Calculated properties

HfZrSbI$_2$ in P3m1 | r²SCAN+rVV10 | volume of the unit cell: 152.2 Å³ | number of formula units Z: 1 | volume per atom: 30.45 Å³